DFT results

| crystal | symmetry | theory | remark | result |
|---|---|---|---|---|
| Li$_2$SrO$_2$ | P$\bar{3}$m1 | r²SCAN+rVV10 | - | magnetic moment 0.00 μB/formula unit |
| Co$_2$Pt$_3$Ni | P$\bar{3}$m1 | r²SCAN | - | magnetic moment per formula unit 5.72 μB |
| Be$_2$SnSiP$_4$ | I$\bar{4}$ | HSE06 | - | magnetic moment per formula unit 0.00 μB |
| Li$_2$BC | R3m | PBE | - | total spin moment 0.00 μB/formula unit |
| YCo5 | P6/mmm | AM05 | - | total magnetic moment per formula unit 6.81 μB |
| sodium hydroselenide (NaHSe) | P2$_1$/m | r²SCAN+rVV10 | - | net moment 0.00 μB/formula unit |
| BaPd$_2$Si | Pnma | r²SCAN | - | net moment 0.00 μB/formula unit |
| Cs$_2$VFeF$_8$ | P2/c | r²SCAN | another spin order may be lower | total magnetic moment per formula unit 3.0 μB |
| Gd$_2$CoAl$_3$ | P6$_3$/mmc | PBE+U | - | total magnetic moment 14.80 μB/formula unit |
| FeNi$_3$ | P4/mmm | r²SCAN | - | total spin moment per formula unit 4.96 μB |
| Rb$_2$ScPuO$_6$ | Fm$\bar{3}$m | r²SCAN | - | magnetic moment per formula unit 0.00 μB |
| Si$_4$H$_9$Cl$_5$ | P1 | r²SCAN+D4 | - | magnetic moment 0.00 μB per formula unit |
| CsLiCu2Se3 | P42/mmc | r²SCAN | - | magnetic moment 0.00 μB per formula unit |
| CaV3O8 | P21/m | r²SCAN+U | - | net magnetic moment 0.00 μB per formula unit |
| RbPSe$_2$ | Imm2 | HSE06 | - | net magnetic moment 0.00 μB/formula unit |
| Co3CuAg4 | P4/mmm | PBEsol | another spin order may be lower | magnetic moment per formula unit 5.22 μB |
| wurtzite boron monoarsenide | P6$_3$mc | HSEsol | - | M$_{tot}$ per f.u. 0.00 μ_B |
| Y$_7$Rh$_2$Te$_2$ | Imm2 | r²SCAN | - | net magnetic moment 0.00 μB/formula unit |
| ZrWTc$_2$ | Fm$\bar{3}$m | r²SCAN | - | total spin moment 0.00 μB per formula unit |
| Cr$_3$Co$_{13}$ | Amm2 | PBEsol | doubtful | net moment per formula unit 10.80 μB |
| yttrium dioxycarbonate (Y$_2$O$_2$(CO$_3$)) | Cmcm | r²SCAN | - | total magnetic moment 0.00 μB per formula unit |
| CaNi3Ti4O12 | Im-3 | r²SCAN | another spin order may be lower | total spin moment 6.0 μB per formula unit |
| LaLuAg$_2$Te$_4$ | Cmm2 | r²SCAN+rVV10 | - | net moment per formula unit 0.00 μB |
| Ra$_2$LaBiO$_6$ | R$\bar{3}$ | PBEsol | - | total moment μ$_{tot}$ 0.00 μB per formula unit |
| Sr$_2$CaWO$_6$ | P2$_1$/c | r²SCAN | - | magnetic moment 0.00 μB per formula unit |
| orthorhombic YFeO3 | Pnma | r²SCAN+U | in its own antiferromagnetic order | total spin moment per formula unit 0.00 μB |
| Sr$_5$Co$_2$CrO$_{10}$ | Cm | PBE+U | another spin order may be lower | total magnetic moment 4.00 μB/formula unit |
| BaCd$_2$As$_2$ | Pnma | HSE06+D3 | - | magnetic moment 0.00 μB per formula unit |
| U$_3$TiSn$_5$ | P6$_3$/mcm | r²SCAN | the magnetic order is undecided | magnetic moment per formula unit 2.05 μB |
| UHf$_2$C$_3$ | Immm | r²SCAN | - | magnetic moment per formula unit 0.00 μB |
| FeNi3B2 | Fmm2 | LDA | - | magnetic moment 2.10 μB per formula unit |
| Zr$_2$AlC MAX phase | - | r²SCAN | - | magnetic moment 0.00 μB per formula unit |